Simulation summary

compound	space group	functional	remark	result	experiment
wurtzite-stannite Ag2ZnGeS4	-	DFT-r2SCAN	-	energy above the convex hull 13 meV per atom; energy of cohesion 3.34 eV/atom; density 4.66 g/cm^3	Ag2ZnGeS4 (tetragonal): density 4.6799 g/cm³ (calculated from X-ray lattice parameters)
Ca2InGaF8	P2/m	DFT-r2SCAN	-	energy above the convex hull 103 meV per atom; energy of cohesion 4.67 eV/atom; density 3.74 g/cm^3	-
cesium cerium palladium chloride (CsCePdCl6)	C2	r²SCAN+U	-	energy above the convex hull 59 meV per atom; density 3.20 g/cm^3	-
Zn(NH3)2(NH2)Br	P21/c	r²SCAN+rVV10	-	energy above the convex hull 0.0 meV per atom; energy of cohesion 3.31 eV/atom; density 2.40 g/cm^3	density 2.28 g/cm³ (single crystal, 100 K, X-ray density, single-crystal X-ray diffraction)
C18H26Lu2N2O20	P-1	r²SCAN+rVV10	-	energy above the convex hull 116 meV per atom; energy of cohesion 4.99 eV/atom; density 2.40 g/cm^3	-
arsenic oxychloride (AsOCl)	C2	r²SCAN+rVV10	-	energy above the convex hull 0.0 meV per atom; energy of cohesion 3.54 eV/atom; density 3.27 g/cm^3	-
C20H12CuN2O4	C2/c	r²SCAN+rVV10	-	energy above the convex hull 228 meV per atom; energy of cohesion 5.48 eV/atom; density 1.58 g/cm^3	-
Ag3OF	P21/c	DFT-r2SCAN	-	energy above the convex hull 64 meV per atom; energy of cohesion 2.97 eV/atom; density 7.94 g/cm^3	-
Mg2InAlF8	C2/m	DFT-r2SCAN	-	energy above the convex hull 121 meV per atom; energy of cohesion 4.77 eV/atom; density 3.48 g/cm^3	-
RaBiO2Br	Cmcm	r²SCAN+rVV10	-	energy above the convex hull 0.0 meV per atom; energy of cohesion 4.41 eV/atom; density 7.57 g/cm^3; energy of formation including the spin-orbit interaction -2.047 eV/atom	-
calcium scandium plutonium oxide (CaScPuO6)	P-31c	r²SCAN+U	-	energy above the convex hull 84 meV per atom; density 5.61 g/cm^3	-
Rb2Y2Te3Se	P3m1	r²SCAN+rVV10	-	energy above the convex hull 14 meV per atom; energy of cohesion 4.31 eV/atom; density 4.81 g/cm^3; energy of formation including the spin-orbit interaction -1.735 eV/atom	-
intermetallic Zr3Pd3Bi4	I-43d	DFT-r2SCAN	-	energy above the convex hull 85 meV per atom; energy of cohesion 4.34 eV/atom; density 10.66 g/cm^3; energy of formation including the spin-orbit interaction -0.436 eV/atom	-
C12H12CdN12	P-1	r²SCAN+rVV10	-	energy above the convex hull 231 meV per atom; energy of cohesion 4.81 eV/atom; density 1.80 g/cm^3	-
rubidium tin bromide (RbSn2Br5)	I4/mcm	r²SCAN+rVV10	-	energy above the convex hull 0.0 meV per atom; energy of cohesion 3.06 eV/atom; density 4.71 g/cm^3; energy of formation including the spin-orbit interaction -1.152 eV/atom	-
C7H6ClNO5	P21	r²SCAN+rVV10	-	energy above the convex hull 194 meV per atom; energy of cohesion 5.01 eV/atom; density 1.86 g/cm^3	-
cesium aluminum tungstate (CsAlW2O8)	P-3m1	DFT-r2SCAN	-	energy above the convex hull 23 meV per atom; energy of cohesion 6.14 eV/atom; density 4.96 g/cm^3; energy of formation including the spin-orbit interaction -2.557 eV/atom	-
Cs2MoSCl5	I4mm	r²SCAN+U+rVV10	-	energy above the convex hull 121 meV per atom; density 3.61 g/cm^3	-
barium neptunium fluoride (BaNp2F8)	C2/m	DFT-r2SCAN	-	energy above the convex hull 31 meV per atom; energy of cohesion 5.79 eV/atom; density 7.35 g/cm^3; energy of formation including the spin-orbit interaction -4.128 eV/atom	-
TlTbP2Se6	P21	r²SCAN+rVV10	4f levels left out	energy above the convex hull 0.0 meV per atom; density 5.76 g/cm^3; energy of formation including the spin-orbit interaction -0.753 eV/atom	-
potassium actinium chromium oxide (KAcCr2O8)	P-3m1	DFT-r2SCAN	-	energy above the convex hull 30 meV per atom; energy of cohesion 5.22 eV/atom; density 3.55 g/cm^3; energy of formation including the spin-orbit interaction -2.375 eV/atom	-
AgCuZrS3	Pnma	DFT-r2SCAN	-	energy above the convex hull 5 meV per atom; energy of cohesion 4.55 eV/atom; density 4.92 g/cm^3	-
KCoTiO4	I-4	r²SCAN+U	-	energy above the convex hull 125 meV per atom; density 2.90 g/cm^3	-
potassium magnesium rhodium fluoride (KMgRhF6)	Imma	DFT-r2SCAN	-	energy above the convex hull 16 meV per atom; energy of cohesion 4.25 eV/atom; density 3.46 g/cm^3	-
rubidium lanthanum uranium selenide (Rb2La2USe6)	C2/m	r²SCAN+rVV10	-	energy above the convex hull 35 meV per atom; energy of cohesion 4.85 eV/atom; density 4.93 g/cm^3; energy of formation including the spin-orbit interaction -1.915 eV/atom	-
nickel neptunium oxide (NiNp3O10)	P-1	r²SCAN+U	-	energy above the convex hull 0.0 meV per atom; density 7.79 g/cm^3	-
ThTe2Br2	C2/m	r²SCAN+rVV10	-	energy above the convex hull 14 meV per atom; energy of cohesion 4.30 eV/atom; density 6.09 g/cm^3; energy of formation including the spin-orbit interaction -1.427 eV/atom	-
tungsten ditelluride (WTe2)	P-6m2	r²SCAN+rVV10	-	energy above the convex hull 40 meV per atom; energy of cohesion 4.54 eV/atom; density 9.28 g/cm^3; energy of formation including the spin-orbit interaction -0.044 eV/atom	WTe2 (Pmn21): formation enthalpy -0.131 eV/atom (single crystal, 298.15 K, fluorine combustion calorimetry); WTe2 (orthorhombic, Pmn21): density 9.43 g/cm³ (298 K)
strontium cadmium bismuth hydride (SrCdBiH)	P4/nmm	DFT-r2SCAN	-	energy above the convex hull 0.0 meV per atom; energy of cohesion 2.44 eV/atom; density 7.01 g/cm^3; energy of formation including the spin-orbit interaction -0.555 eV/atom	-
RbK2Mn2F7	I4/mmm	r²SCAN+U	-	energy above the convex hull 0.0 meV per atom; density 3.52 g/cm^3	-
Rb2ScSi4O10F	P21/m	DFT-r2SCAN	-	energy above the convex hull 0.0 meV per atom; energy of cohesion 6.09 eV/atom; density 3.19 g/cm^3	-
cesium barium uranium sulfide (Cs3Ba2US6)	C2/m	r²SCAN+rVV10	-	energy above the convex hull 0.0 meV per atom; energy of cohesion 4.53 eV/atom; density 4.55 g/cm^3; energy of formation including the spin-orbit interaction -1.935 eV/atom	-